DFT results

- orthorhombic V<sub>4</sub>CuGa [Cmmm]: r2SCAN D(E) averaged from about 0.2 eV below to about 0.2 eV above E<sub>F</sub> 1.283 states/eV per atom, polarization-averaged intraband plasma energy 3.689 eV, product of resistivity and electron mean free path, averaged over directions 9.011 10⁻¹⁶ Ω m²
- HgI [P63mc], at 0.5 GPa: PBEsol (remark: doubtful) D(E) averaged from about 0.2 eV below to about 0.2 eV above E<sub>F</sub> 0.417 states/eV per atom, ⟨v<sub>F</sub>⟩ 3.533 10⁵ m/s
- beta-TiBr<sub>3</sub>: MS-PBEl (remark: doubtful: the k-mesh, or the interpolation on it, may be too coarse) D(E) averaged from about 0.2 eV below to about 0.2 eV above E<sub>F</sub> 0.523 states/eV per atom, spin polarization near the Fermi level 46.22 %, largest local spin magnetic moment μ<sub>spin</sub> 0.145 Bohr magnetons
- tetragonal AlSc<sub>2</sub>CSn [P4/mmm]: LAK D(E) averaged from about 0.2 eV below to about 0.2 eV above E<sub>F</sub> 0.468 states/eV per atom
- NaZn4As3 [R-3m], -0.8% uniaxial strain along [11-20]: PBEsol D(E) averaged from about 0.2 eV below to about 0.2 eV above E<sub>F</sub> 0.062 states/eV per atom, energy difference ΔE with respect to the unstrained lattice 0.395 meV per atom, uniaxial stress (+ tensile, − compressive) -0.678 GPa
- trigonal NiIr<sub>2</sub> [P-3m1], constrained to the RuIr<sub>2</sub> lattice: PBEsol+SOC D(E) averaged from about 0.2 eV below to about 0.2 eV above E<sub>F</sub> 1.422 states/eV per atom, largest local spin magnetic moment μ<sub>spin</sub> 0.359 Bohr magnetons, largest magnitude of the atomic orbital moment μ<sub>L</sub> 0.045 Bohr magnetons
- tetragonal HfZrAg [P4/nmm]: mBEEF D(E) averaged from about 0.2 eV below to about 0.2 eV above E<sub>F</sub> 0.868 states/eV per atom
- FeNiAs [P-62m], spins parallel: WC D(E) averaged from about 0.2 eV below to about 0.2 eV above E<sub>F</sub> 1.025 states/eV per atom, spin polarization near the Fermi level -42.23 %, largest local spin magnetic moment μ<sub>spin</sub> 2.247 Bohr magnetons
- trigonal HfPbSe<sub>3</sub>Te [P3m1], (0001) plane strained biaxially by +1.6%: LDA D(E) averaged from about 0.2 eV below to about 0.2 eV above E<sub>F</sub> 0.241 states/eV per atom
- tetragonal Pd<sub>5</sub>AgSe [P4/mmm]: r²SCAN+rVV10 D(E) averaged from about 0.2 eV below to about 0.2 eV above E<sub>F</sub> 0.441 states/eV per atom
- cubic MoIrGe [F-43m], constrained to the TiIrGe lattice: vdW-DF3-opt2 D(E) averaged from about 0.2 eV below to about 0.2 eV above E<sub>F</sub> 0.809 states/eV per atom, ⟨v<sub>F</sub>⟩ 3.438 10⁵ m/s
- monoclinic Sn<sub>3</sub>Se<sub>4</sub> [C2/m], (110) surface, film thickness 11.5 Å: PBEsol D(E) averaged from about 0.2 eV below to about 0.2 eV above E<sub>F</sub> 0.216 states/eV per atom
- rhombohedral MoAlO<sub>2</sub> [R-3m], under 4 GPa pressure: PBEsol D(E) averaged from about 0.2 eV below to about 0.2 eV above E<sub>F</sub> 0.246 states/eV per atom, ⟨v<sub>F</sub>⟩ 6.804 10⁵ m/s
- tetragonal WIr<sub>2</sub>Ni [I4/mmm]: PBEsol D(E) averaged from about 0.2 eV below to about 0.2 eV above E<sub>F</sub> 0.890 states/eV per atom, ⟨v<sub>F</sub>⟩ 3.567 10⁵ m/s, Voigt–Reuss–Hill shear modulus 163.5 GPa, Hill-averaged Young's modulus 423.3 GPa, C<sub>11</sub> 482.0 GPa, C<sub>12</sub> 265.1 GPa
- Au2Cu [I4/mmm]: HSE06 D(E) averaged from about 0.2 eV below to about 0.2 eV above E<sub>F</sub> 0.240 states/eV per atom, ⟨v<sub>F</sub>⟩ 12.99 10⁵ m/s
- TaSnS4 [C2/m], sheet, 5 layers: HSE06+D3(BJ) D(E) averaged from about 0.2 eV below to about 0.2 eV above E<sub>F</sub> 0.323 states/eV per atom
- orthorhombic ZrVW [Imma]: PBEsol D(E) averaged from about 0.2 eV below to about 0.2 eV above E<sub>F</sub> 1.168 states/eV per atom
- trigonal W<sub>3</sub>MoAl<sub>2</sub>C<sub>2</sub> [P3m1]: optB88-vdW D(E) averaged from about 0.2 eV below to about 0.2 eV above E<sub>F</sub> 0.604 states/eV per atom
- monoclinic Pd<sub>2</sub>AgAu [P2/m]: LDA D(E) averaged from about 0.2 eV below to about 0.2 eV above E<sub>F</sub> 0.576 states/eV per atom, ⟨v<sub>F</sub>⟩ 4.874 10⁵ m/s, Voigt–Reuss–Hill shear modulus 57.90 GPa, Hill-averaged Young's modulus 158.1 GPa, ν<sub>VRH</sub> 0.366, longitudinal wave velocity of the polycrystalline aggregate 4.388 km s⁻¹
- rhombohedral Ba<sub>2</sub>Au<sub>6</sub>ZnGa [R-3m]: N12 D(E) averaged from about 0.2 eV below to about 0.2 eV above E<sub>F</sub> 0.418 states/eV per atom
- Cd6Si2N [Fm-3m], on the lattice of Mg6Si2N: PBEsol D(E) averaged from about 0.2 eV below to about 0.2 eV above E<sub>F</sub> 0.272 states/eV per atom
- NbO [Pm-3m], +1% biaxial strain in the (110) plane: HSE06 D(E) averaged from about 0.2 eV below to about 0.2 eV above E<sub>F</sub> 0.233 states/eV per atom, energy difference ΔE with respect to the unstrained lattice 4.000 meV per atom, average in-plane normal stress (+ tensile, − compressive) 5.217 GPa
- BaGa2Si2 [P-3m1]: PBEsol D(E) averaged from about 0.2 eV below to about 0.2 eV above E<sub>F</sub> 0.257 states/eV per atom, polarization-averaged intraband plasma energy 2.990 eV, ab-plane unscreened plasma frequency 3.278 eV, free-carrier plasma energy in the c direction 2.307 eV, product of resistivity and electron mean free path, averaged over directions 35.26 10⁻¹⁶ Ω m², ρλ figure of merit for basal-plane transport 31.13 10⁻¹⁶ Ω m²
- rhombohedral GeSc<sub>2</sub>Se<sub>2</sub>Te<sub>2</sub> [R-3m]: r2SCAN D(E) averaged from about 0.2 eV below to about 0.2 eV above E<sub>F</sub> 0.702 states/eV per atom
- monoclinic CrTi<sub>2</sub>Te<sub>4</sub> [C2/m], (110) surface, film thickness 7.2 Å: TASK D(E) averaged from about 0.2 eV below to about 0.2 eV above E<sub>F</sub> 0.410 states/eV per atom, spin polarization near the Fermi level 100 %, largest local spin magnetic moment μ<sub>spin</sub> 3.962 Bohr magnetons
- cubic V<sub>6</sub>CrGe [Pm-3], uniaxial [001] strain of -1.2%: MS1 D(E) averaged from about 0.2 eV below to about 0.2 eV above E<sub>F</sub> 0.794 states/eV per atom
- tetragonal FeCuGa<sub>2</sub> [P4/mmm]: LDA (remark: doubtful: it relaxed to a cell whose proportions differ from the given one's by over 8%) D(E) averaged from about 0.2 eV below to about 0.2 eV above E<sub>F</sub> 0.643 states/eV per atom, ⟨v<sub>F</sub>⟩ 3.808 10⁵ m/s, largest local spin magnetic moment μ<sub>spin</sub> 0.000 Bohr magnetons
- HgTlAsSe [R3m]: rMGGAC D(E) averaged from about 0.2 eV below to about 0.2 eV above E<sub>F</sub> 0.020 states/eV per atom
- cubic Hf<sub>6</sub>TlGaN [F-43m]: HSE12s D(E) averaged from about 0.2 eV below to about 0.2 eV above E<sub>F</sub> 0.641 states/eV per atom
- tetragonal HfCuGeSi [P4/nmm]: MS-B86bl D(E) averaged from about 0.2 eV below to about 0.2 eV above E<sub>F</sub> 0.394 states/eV per atom
- tetragonal LaPd<sub>4</sub>Ge<sub>2</sub> [P4<sub>2</sub>/mnm], (001) surface, film thickness 5.9 Å: HSE06 D(E) averaged from about 0.2 eV below to about 0.2 eV above E<sub>F</sub> 0.652 states/eV per atom
- tetragonal InRh<sub>2</sub>Si [P4/mmm], constrained to the MgRh<sub>2</sub>Si lattice: rSCAN D(E) averaged from about 0.2 eV below to about 0.2 eV above E<sub>F</sub> 0.533 states/eV per atom, ⟨v<sub>F</sub>⟩ 3.985 10⁵ m/s